First-principles data

Within hybrid DFT (HSE06), KSbTe₂ (#160) is found to have a volume of the conventional unit cell (hexagonal axes, Z = 3) of 429.0 Å³.

Within N12, monoclinic zinc tungstate is found to have a volume of the conventional unit cell (Z = 2) of 130.6 Å³ and a volume per atom of 10.89 Å³.

Within DFT (PBE), KInTe₂ (#122) is found to have a volume of the conventional unit cell (Z = 4) of 683.8 Å³.

Ca₄GdO(BO₃)₃ (gadolinium calcium oxoborate) (#8) was studied in PBE+D3, where its volume of the conventional unit cell equals 450.4 Å³, its number of formula units Z equals 2 and its volume per atom equals 12.51 Å³.